compound & space group & method & remark & result \\
\hline
L10 PtCo & - & PBE & - & net moment 2.31 μB/formula unit \\
monoclinic FeCaAs$_{2}$O$_{7}$ & P2$_{1}$/c, #14 & r2SCAN+U & - & net magnetic moment per f.u. 0.00 μB \\
BiCrO3 & P4mm & PBE & not the ground state & magnetic moment 2.99 μB per formula unit \\
B20 FeGe & P213 & PBEsol & - & magnetic moment 1.0 μB/formula unit \\
orthorhombic Fe$_{5}$MnAs$_{3}$ & Amm2, #38 & PBE & - & magnetic moment 10.4 μB per formula unit \\
BPH2F6 & P21/m & r2SCAN+D4 & - & net moment 0.00 μB/formula unit \\
rhombohedral CrSbO$_{3}$ & R$\bar{3}$, #148 & r²SCAN & - & magnetic moment 0.00 μB/formula unit \\
ScTi8O6 & P2/m & r²SCAN & - & total spin moment 0.00 μB/formula unit \\
orthorhombic VNbW$_{2}$O$_{8}$ & Cmm2, #35 & AM05 & - & net moment 0.00 μB/formula unit \\
K2CdSnS4 & I-42m & HSEsol & - & magnetic moment per formula unit 0.00 μB \\
monoclinic CeCI & C2/m, #12 & r2SCAN+rVV10 & - & net magnetic moment 0.00 μB per formula unit \\
CaCo6B4 & P6/mmm & PBE & another spin order may be lower & magnetic moment 0.70 μB per formula unit \\
tetragonal AlFe$_{3}$Mn$_{2}$ & P4/mmm, #123 & PBEsol & another spin order may be lower & total magnetic moment 5.04 μB per formula unit \\
trigonal PtVSSe$_{3}$ & P3m1, #156 & LDA & another spin order may be lower & magnetic moment 1.22 μB/formula unit \\
tetragonal dipotassium nickel tetrafluoride & I4/mmm, #139 & MS0 & not the ground state; doubtful: the run may have ended in a false, metastable or unconverged electronic or spin state & total magnetic moment per formula unit 0.70 μB \\
orthorhombic SnMoV$_{4}$ & Cmmm, #65 & r²SCAN & - & total spin moment 0.00 μB per formula unit \\
monoclinic Ni$_{2}$Cs$_{3}$Cl$_{8}$ & C2, #5 & r2SCAN+U+rVV10 & - & magnetic moment 0.00 μB/formula unit \\
monoclinic WMnSr$_{2}$O$_{6}$ & P2$_{1}$/c, #14 & PBEsol & - & total spin moment 0.00 μB per formula unit \\
tetragonal NiMg$_{7}$O$_{8}$ & P4/mmm, #123 & r2SCAN+U & - & total spin moment 0.00 μB per formula unit \\
rhombohedral InYS$_{2}$ & R$\bar{3}$m, #166 & PBE & - & total magnetic moment per formula unit 0.00 μB \\
tetragonal FeCd$_{7}$Cu$_{16}$O$_{32}$ & I$\bar{4}$, #82 & r2SCAN+U & the magnetic order is undecided & net moment 4.28 μB/formula unit \\
tetragonal MgY$_{2}$Sr & P4mm, #99 & r²SCAN & - & magnetic moment 0.00 μB/formula unit \\
cubic barium calcium tungsten oxide & Fm$\bar{3}$m, #225 & PBE0 & - & magnetic moment per formula unit 0.00 μB \\
trigonal Ga$_{4}$Ti$_{8}$CN$_{3}$ & P$\bar{3}$m1, #164 & r²SCAN & - & total spin moment 0.00 μB/formula unit \\
tetragonal MgAgKTe$_{2}$ & I$\bar{4}$m2, #119 & r2SCAN+rVV10 & - & magnetic moment 0.00 μB/formula unit \\
tetragonal Nb$_{2}$MgPb$_{2}$O$_{10}$ & P4$_{2}$/mnm, #136 & r²SCAN & - & total spin moment per formula unit 0.00 μB \\
orthorhombic RuCeGeSi & Cmcm, #63 & r²SCAN & - & net magnetic moment per f.u. 0.00 μB \\
rhombohedral NdOF & R-3m & PBEsol & other calculations of this phase find no net moment & net moment 3.0 μB/formula unit \\
Ni6Ga2C & Fm-3m & r2SCAN+rVV10 & - & net moment per formula unit 0.00 μB \\
beta-iron disilicide & - & HSE06 & - & net magnetic moment 0.00 μB per formula unit \\
trigonal Sc$_{5}$Zn$_{6}$N$_{9}$ & P$\bar{3}$m1, #164 & r²SCAN & - & total spin moment per formula unit 0.00 μB \\
tetragonal GaNi$_{2}$Pd & P4/mmm, #123 & PBEsol+SOC & - & net magnetic moment 0.78 μB/formula unit \\